First-principles data

At the r²SCAN+rVV10 level, SiTe2(0001) [P-3m1] on a ZnS(110) [F-43m] substrate, lattice match 4 (remark: this method failed a lab check: work of separation) shows a separation work of 0.226 J/m². According to r²SCAN, tetragonal Fe2Cu2Sr3O5Se2 in I4/mmm, #139 has a calculated min. direct gap of 0.61 eV.